Simulation summary

BaPt4As6 (space group C2/c)
functional: HSE06 with spin–orbit coupling
undoped Seebeck coefficient along the third-best conducting direction at 600 K: 166 μV/K
undoped Seebeck coefficient along the third-best conducting direction at 900 K: 78 μV/K

HfTiC2 (space group R-3m)
functional: r2SCAN+rVV10
calculated Eg: 0.00 eV

YMg2Co (space group Cmcm)
functional: r2SCAN with spin–orbit coupling
μ_orb of Y (spins ∥ a): -0.001 μB
μ_orb of Co (spins ∥ a): 0.068 μB
Co orbital moment for magnetization along the c axis: 0.067 μB

hcp Er (0001) grown on chalcopyrite CuInTe2 (103)
functional: r2SCAN+rVV10
remark: this method failed a lab check: work of separation
work per unit area to separate the interface into two free surfaces: 2.29 J/m2

tetragonal Mn2CuGa(1 0 0) surface (space group I4/mmm)
functional: r²SCAN
WF: 4.38 eV

Ca2Bi2O7 (space group Imma)
functional: r²SCAN
enthalpy of formation: -1.86 eV atom⁻¹

Cs2LiAlCl6 (space group Fm-3m), at 1 GPa
functional: GGA-PBEsol
static relative permittivity: 11.4

orthorhombic Mn2GeSe4 (space group Cmmm), on the lattice of Mn2SnSe4
functional: PBEsol+DMFT
maximum long-time d-shell magnetic moment in the paramagnetic phase: 4.423 μB
maximum short-time (τ = 0) d-shell moment: 4.473 μB

monoclinic CaIn2TiO6 (space group P2_1)
functional: r²SCAN
volumetric mass density: 5.81 g/cm^3
energy relative to the most stable decomposition products: 80 meV atom⁻¹
cohesive energy per atom: 5.43 eV atom⁻¹

hexagonal Ba3Fe2PtO9 (space group P6_3mc)
functional: r2SCAN+U
mean Ba on-site force constant: 101 N/m
mean Fe on-site force constant: 277 N/m
mean Pt on-site force constant: 646 N/m
mean O on-site force constant: 147 N/m

tetragonal TiAl (001)/orthorhombic Sr2In2O5 (100) stack
functional: r2SCAN+rVV10 with HSE06 band edges
remark: this method failed a lab check: a barrier's change between two metals on one substrate
barrier height ΦBn: -0.220 eV
barrier height ΦBp: 2.52 eV

1L-ZrSSe/1L-PtSeS
functional: HSE06 with r2SCAN's spin-orbit shift
calculated band gap Eg of the bottom layer: 2.111 eV
calculated band gap Eg of the top layer: 1.376 eV